r2SCANh predicts that indium gallium aluminum oxide (InGa$_{2}$AlO$_{6}$) (C2/c) has a volume of the conventional unit cell of 436.8 Å³ and a number of formula units Z of 4. PET-OMat-S (machine-learned potential) predicts that Cs2Fe4SbP3 (Amm2) has a cell volume of 447.9 Å³, a number of formula units Z of 2 and a volume per atom of 22.39 Å³. MACE-MPA-0 (machine-learned potential) gives barium zirconium aluminum oxide (Ba$_{3}$ZrAl$_{2}$O$_{9}$) (P-3m1) a unit cell volume (15 atoms) of 198.9 Å³. vdW-DF3-opt1 predicts that Sc$_{5}$Ag$_{4}$In intermetallic (P4/mmm) has a volume of the unit cell (10 atoms) of 198.0 Å³. PBEsol predicts that BaSiP2O8 (C2/m) has a unit cell volume (24 atoms) of 298.4 Å³. revPBE predicts that HfSiC$_{2}$ (P6$_{3}$mc) has a cell volume V (8 atoms) of 108.1 Å³ and a volume per atom of 13.52 Å³. r²SCAN gives FeCoGe2 (P21) a unit cell volume of 99.68 Å³, a number of atoms in the cell of 8 and a volume per atom of 12.46 Å³. PBE gives Pb$_{4}$S$_{2}$SeTe (P2/m) a unit cell volume of 238.6 Å³ and a number of formula units Z of 1. r2SCAN+rVV10 predicts that cesium rubidium gallium antimonide (Cs$_{2}$RbGaSb$_{2}$) (Ibam) has a unit cell volume (Z = 4) of 1008 Å³. PET-OMat-S (machine-learned potential) predicts that yttrium nickel oxide (YNiO$_{3}$) (P6$_{3}$/mmc) has a conventional cell volume (Z = 2) of 124.8 Å³. r²SCAN predicts that PbSn$_{4}$SeTe$_{4}$ (I4mm) has a unit cell volume of 646.9 Å³ and a number of formula units Z of 2. r²SCAN predicts that ScAl$_{3}$SiC$_{4}$ (P3m1) has a volume of the conventional unit cell (Z = 1) of 101.8 Å³. r2SCAN+rVV10 predicts that KSc(SO4)2 (P-3) has a cell volume of 163.9 Å³, a number of formula units Z of 1 and a volume per atom of 13.66 Å³. Tersoff (force field) predicts that diamond-cubic Ge has a unit cell volume (8 atoms) of 181.0 Å³ and a volume per atom of 22.63 Å³. PET-OMat-S (machine-learned potential) gives Sr2CoWO6 (Fm-3m, No. 225) a unit cell volume of 518.0 Å³, a number of formula units Z of 4 and a volume per atom of 12.95 Å³. r2SCAN+rVV10 predicts that TiAsTe (Immm) has a conventional cell volume of 240.5 Å³ and a number of atoms in the cell of 12. r²SCAN predicts that Ba2CoNiSb2 (P-6m2) (remark: doubtful) has a cell volume V (Z = 1) of 173.2 Å³. MACE-MPA-0 (machine-learned potential) gives Y2O3 (P-421c) a volume of the unit cell of 369.6 Å³ and a number of formula units Z of 4. PBE predicts that ordered Ta$_{0.5}$Nb$_{0.5}$Sb (Imm2) has a unit cell volume (8 atoms) of 170.6 Å³. PBE predicts that Ta$_{2}$NbRu$_{3}$ intermetallic (P4/mmm) has a unit cell volume of 96.69 Å³ and a number of formula units Z of 1. r²SCAN predicts that Ba4CaSe5 (R-3m) has a unit cell volume (hexagonal axes) of 1034 Å³, a number of atoms in the cell of 30 and a volume per atom of 34.46 Å³. PBE gives scandium aluminum nitride (Sc$_{6}$AlN$_{7}$) (Immm) a cell volume V (Z = 2) of 311.9 Å³. vdW-DF-cx predicts that T′-Nd$_{2}$CuO$_{4}$ (I4/mmm) has a cell volume (Z = 2) of 188.7 Å³. r2SCAN+rVV10 gives bismuth indium sulfide (Bi$_{3}$InS$_{6}$) (Ia-3) a volume of the unit cell (80 atoms) of 2114 Å³.